DFT results

Calculations on the (201) SrCuC surface (space group C2/m) with DFT (r2SCAN) yield a surface energy σ of 0.63 J m-2.